Calculated properties

At the r2SCAN+rVV10 level, Cs3In4B4N4 (space group P-6m2, #187) shows a net moment of 0.0 μB/atom.
According to r2SCAN+rVV10, ZrCl4 (space group P2/c, #13) has a bulk modulus of 13 GPa.
At the r2SCAN+rVV10 level, Ca3BiN (space group P63/mmc) shows a mean electron mass of 0.19 m_e.
According to r2SCAN+rVV10, Hf4Ta2AlC5 (space group P-3m1) has a work of adhesion to Cu(111) by r2SCAN+rVV10 of 3.46 J/m².